Computed values

| crystal | space group | method | remark | total spin moment per formula unit [μB] |
|---|---|---|---|---|
| Hf3TaNi4InSn3 | P-42m | DFT-r2SCAN | - | 0.00 |
| osmium dioxide | P4_2/mnm | r²SCANh | in its own antiferromagnetic order | 0.00 |